Cr2Ti7O17 (space group P-1) by r2SCAN+U → stiffness coefficient c44 101 GPa, stiffness coefficient c55 140 GPa, stiffness coefficient c66 130 GPa, stiffness coefficient c14 -17.2 GPa, stiffness coefficient c15 27.6 GPa, stiffness coefficient c16 42.0 GPa
ZrNb2Sn (space group Cmcm, No. 63) by r2SCAN → stiffness coefficient c44 51.1 GPa, stiffness coefficient c55 96.1 GPa, stiffness coefficient c66 43.0 GPa
C7H9Cl4Hg2NO (space group P-1, No. 2) by r2SCAN+rVV10 → stiffness coefficient c44 7.9 GPa, stiffness coefficient c55 4.8 GPa, stiffness coefficient c66 4.0 GPa, stiffness coefficient c14 1.0 GPa, stiffness coefficient c15 -1.0 GPa, stiffness coefficient c16 1.6 GPa
Sc3SbTe2 (space group Immm) by r2SCAN+rVV10 → stiffness coefficient c44 24.9 GPa, stiffness coefficient c55 68.5 GPa, stiffness coefficient c66 24.4 GPa
CuMnSnSe4 (space group Imma, No. 74) by r2SCAN → stiffness coefficient c44 38.0 GPa, stiffness coefficient c55 36.1 GPa, stiffness coefficient c66 14.6 GPa
SrHg2O2Cl2 (space group P2_1/c, No. 14) by r2SCAN → stiffness coefficient c11 72.5 GPa, stiffness coefficient c12 39.2 GPa, stiffness coefficient c13 34.2 GPa, stiffness coefficient c22 68.9 GPa, stiffness coefficient c23 33.1 GPa, stiffness coefficient c33 59.4 GPa
CuZn4Al (space group Fmmm, No. 69) by r2SCAN → stiffness coefficient c11 114 GPa, stiffness coefficient c12 83.4 GPa, stiffness coefficient c13 56.2 GPa, stiffness coefficient c22 120 GPa, stiffness coefficient c23 52.0 GPa, stiffness coefficient c33 212 GPa
Fe2Ni9Zn (space group P4/mmm, No. 123) by r2SCAN → stiffness coefficient c11 283 GPa, stiffness coefficient c12 162 GPa, stiffness coefficient c13 166 GPa, stiffness coefficient c33 280 GPa, stiffness coefficient c44 142 GPa, stiffness coefficient c66 143 GPa
Ba2Pd3Au (space group R-3m, No. 166) by r2SCAN → stiffness coefficient c11 114 GPa, stiffness coefficient c12 56.7 GPa, stiffness coefficient c13 59.3 GPa, stiffness coefficient c33 128 GPa, stiffness coefficient c44 21.4 GPa, stiffness coefficient c14 6.6 GPa
Sc4SnAsSe2 (space group P2/m, No. 10) by r2SCAN → stiffness coefficient c46 15.6 GPa
Sr2OI2 (space group Ibam, No. 72) by r2SCAN+rVV10 → stiffness coefficient c11 31.3 GPa, stiffness coefficient c12 26.6 GPa, stiffness coefficient c13 21.0 GPa, stiffness coefficient c22 54.8 GPa, stiffness coefficient c23 17.1 GPa, stiffness coefficient c33 71.8 GPa
YSc5Mg6 (space group Immm, No. 71) by r2SCAN → stiffness coefficient c11 110 GPa, stiffness coefficient c12 41.7 GPa, stiffness coefficient c13 -0.1 GPa, stiffness coefficient c22 66.2 GPa, stiffness coefficient c23 42.0 GPa, stiffness coefficient c33 109 GPa